First-principles data

We ran PET-OMAD-S (machine-learned potential) on YScAg4 (space group P4/mmm, #123) and found that its c44 is 47.29 GPa and its ν (Hill average) is 0.325.
We ran PET-OMat-S (machine-learned potential) on TaPt2Ag (space group P4/mmm, #123) and found that its c44 is 60.41 GPa and its ν (Hill average) is 0.408.
We ran PET-MAD-S 1.6 (machine-learned potential) on HfIrGa5 (space group P4/mmm, #123) and found that its c44 is 42.12 GPa, its ν (Hill average) is 0.306, its longitudinal sound speed in the polycrystalline material is 3.939 km s⁻¹, its transverse elastic wave velocity in the polycrystal is 2.081 km s⁻¹ and its Debye temperature from elastic wave velocities is 269.8 K.
When Ga4PBi3 (space group R3m, #160) is calculated with PET-MAD-S 1.6 (machine-learned potential), the c44 is 26.73 GPa, the ν (Hill average) is 0.254, the longitudinal sound speed in the polycrystalline material is 3.553 km s⁻¹, the transverse elastic wave velocity in the polycrystal is 2.040 km s⁻¹ and the Debye temperature from elastic wave velocities is 219.5 K.
We ran PET-OMat-S (machine-learned potential) on SrPdRhGe2 (space group I-4m2, #119) and found that its c44 is 46.45 GPa, its ν (Hill average) is 0.323, its longitudinal sound speed in the polycrystalline material is 3.819 km s⁻¹, its transverse elastic wave velocity in the polycrystal is 1.954 km s⁻¹ and its Debye temperature from elastic wave velocities is 240.5 K.
When RbCrTe2O8 (space group P-3, #147) is calculated with PET-OMat-S (machine-learned potential), the c44 is 13.42 GPa, the ν (Hill average) is 0.199, the longitudinal sound speed in the polycrystalline material is 3.083 km s⁻¹, the transverse elastic wave velocity in the polycrystal is 1.890 km s⁻¹ and the Debye temperature from elastic wave velocities is 236.1 K.
We ran Stillinger-Weber (force field) on Hg2Zn3SSe4 (space group R3m) and found that its c44 is 21.64 GPa, its ν (Hill average) is 0.324, its longitudinal sound speed in the polycrystalline material is 3.904 km s⁻¹, its transverse elastic wave velocity in the polycrystal is 1.993 km s⁻¹ and its Debye temperature from elastic wave velocities is 229.6 K.
When Sn5Si7 (space group P3m1) is calculated with PET-OMAD-S (machine-learned potential), the c44 is 18.58 GPa, the ν (Hill average) is 0.320, the empirically predicted hardness H_V is 3.693 GPa, the longitudinal sound speed in the polycrystalline material is 4.648 km s⁻¹, the transverse elastic wave velocity in the polycrystal is 2.391 km s⁻¹ and the Debye temperature from elastic wave velocities is 270.6 K.
When ZnAl2SnN4 (space group I-42m) is calculated with PET-MAD-S 1.6 (machine-learned potential), the c44 is 146.6 GPa, the ν (Hill average) is 0.262, the longitudinal sound speed in the polycrystalline material is 7.755 km s⁻¹, the transverse elastic wave velocity in the polycrystal is 4.403 km s⁻¹ and the Debye temperature from elastic wave velocities is 639.4 K.
When Pb3CdS2Se2 (space group R-3m) is calculated with MACE-MPA-0 (machine-learned potential), the c44 is 24.26 GPa, the ν (Hill average) is 0.369, the longitudinal sound speed in the polycrystalline material is 3.078 km s⁻¹, the transverse elastic wave velocity in the polycrystal is 1.403 km s⁻¹ and the Debye temperature from elastic wave velocities is 157.4 K.
When ZnAs2 (space group I4122, #98) is calculated with PBEsol, the c44 is 43.27 GPa and the ν (Hill average) is 0.266.
When NbFeIr2 (space group P4/mmm, #123) is calculated with HSE06 (remark: doubtful), the c44 is 149.9 GPa, the ν (Hill average) is 0.296, the longitudinal sound speed in the polycrystalline material is 5.335 km s⁻¹, the transverse elastic wave velocity in the polycrystal is 2.871 km s⁻¹ and the Debye temperature from elastic wave velocities is 390.8 K.